Calculated properties

* CaSb2O4 in C2/m, holes: r2SCAN + spin-orbit coupling Seebeck coefficient at 300 K (doping 1e+18 per cm³) 575 μV/K, Seebeck coefficient at 300 K (doping 1e+19 per cm³) 377 μV/K, Seebeck coefficient at 300 K (doping 1e+20 per cm³) 186 μV/K, Seebeck coefficient at 300 K (doping 1e+21 per cm³) 57 μV/K
* aluminate sodalite Al6Ca4O12Te, electrons in the conduction band: HSE06 + spin-orbit coupling Seebeck coefficient at 300 K (doping 1e+18 per cm³) -374 μV/K, Seebeck coefficient at 300 K (doping 1e+19 per cm³) -186 μV/K, Seebeck coefficient at 300 K (doping 1e+20 per cm³) -55 μV/K
* YPO4 in P21/c, electrons: r2SCAN + spin-orbit coupling Seebeck coefficient at 300 K (doping 1e+18 per cm³) -599 μV/K, Seebeck coefficient at 300 K (doping 1e+19 per cm³) -402 μV/K, Seebeck coefficient at 300 K (doping 1e+20 per cm³) -221 μV/K, Seebeck coefficient at 300 K (doping 1e+21 per cm³) -96 μV/K
* ordered Sr0.5Ca0.5O in I41/amd, No. 141, electrons in the conduction band: r2SCAN + spin-orbit coupling Seebeck coefficient at 300 K (doping 1e+18 per cm³) -464 μV/K, Seebeck coefficient at 300 K (doping 1e+19 per cm³) -275 μV/K, Seebeck coefficient at 300 K (doping 1e+20 per cm³) -135 μV/K, Seebeck coefficient at 300 K (doping 1e+21 per cm³) -41 μV/K
* PbSO3 in P21/m, No. 11, free holes: r2SCAN + spin-orbit coupling Seebeck coefficient at 300 K (doping 1e+18 per cm³) 609 μV/K, Seebeck coefficient at 300 K (doping 1e+19 per cm³) 411 μV/K, Seebeck coefficient at 300 K (doping 1e+20 per cm³) 216 μV/K, Seebeck coefficient at 300 K (doping 1e+21 per cm³) 62 μV/K
* ADP (NH6PO4) in I-42d, No. 122, electrons in the conduction band: r2SCAN + spin-orbit coupling Seebeck coefficient at 300 K (doping 1e+18 per cm³) -409 μV/K, Seebeck coefficient at 300 K (doping 1e+19 per cm³) -217 μV/K, Seebeck coefficient at 300 K (doping 1e+20 per cm³) -71 μV/K
* GeSiSe3 in C2/m, No. 12, free holes: r2SCAN + spin-orbit coupling (remark: The undoped crystal's own electrons and holes change the coefficient by 10 μV/K or more up to 10¹⁸ per cm³ at 900 K, and the second set's often at heavier doping and lower temperature too. Those values hang on the gap, and on giving electrons and holes the same relaxation time. r2SCAN usually makes a gap too narrow. HSE06 gives these bands a gap of 1.55 eV) Seebeck coefficient at 300 K (doping 1e+18 per cm³) 567 μV/K, Seebeck coefficient at 300 K (doping 1e+19 per cm³) 369 μV/K, Seebeck coefficient at 300 K (doping 1e+20 per cm³) 179 μV/K, Seebeck coefficient at 300 K (doping 1e+21 per cm³) 24 μV/K
* C10H12O14Y2 in P-1, No. 2, electrons in the conduction band: HSE06 + spin-orbit coupling (remark: The electrons are so heavy that they may hop rather than move in bands, which the calculation assumes) Seebeck coefficient at 300 K (doping 1e+18 per cm³) -752 μV/K, Seebeck coefficient at 300 K (doping 1e+19 per cm³) -553 μV/K, Seebeck coefficient at 300 K (doping 1e+20 per cm³) -354 μV/K, Seebeck coefficient at 300 K (doping 1e+21 per cm³) -140 μV/K
* α-KNO3 in Pnma, holes: r2SCAN + spin-orbit coupling (remark: The holes are so heavy that they may hop rather than move in bands, which the calculation assumes) Seebeck coefficient at 300 K (doping 1e+18 per cm³) 772 μV/K, Seebeck coefficient at 300 K (doping 1e+19 per cm³) 573 μV/K, Seebeck coefficient at 300 K (doping 1e+20 per cm³) 375 μV/K, Seebeck coefficient at 300 K (doping 1e+21 per cm³) 180 μV/K
* GaScF6 in Fm-3m, No. 225, electrons in the conduction band: r2SCAN + spin-orbit coupling (remark: The electrons are so heavy that they may hop rather than move in bands, which the calculation assumes) Seebeck coefficient at 300 K (doping 1e+18 per cm³) -915 μV/K, Seebeck coefficient at 300 K (doping 1e+19 per cm³) -716 μV/K, Seebeck coefficient at 300 K (doping 1e+20 per cm³) -518 μV/K, Seebeck coefficient at 300 K (doping 1e+21 per cm³) -319 μV/K
* r-BN in R3m, holes: r2SCAN + spin-orbit coupling Seebeck coefficient at 300 K (doping 1e+18 per cm³) 698 μV/K, Seebeck coefficient at 300 K (doping 1e+19 per cm³) 500 μV/K, Seebeck coefficient at 300 K (doping 1e+20 per cm³) 302 μV/K, Seebeck coefficient at 300 K (doping 1e+21 per cm³) 110 μV/K
* BaCl2·2H2O in P21/c, No. 14, free holes: HSE06 + spin-orbit coupling (remark: The holes are so heavy that they may hop rather than move in bands, which the calculation assumes) Seebeck coefficient at 300 K (doping 1e+18 per cm³) 666 μV/K, Seebeck coefficient at 300 K (doping 1e+19 per cm³) 468 μV/K, Seebeck coefficient at 300 K (doping 1e+20 per cm³) 277 μV/K, Seebeck coefficient at 300 K (doping 1e+21 per cm³) 115 μV/K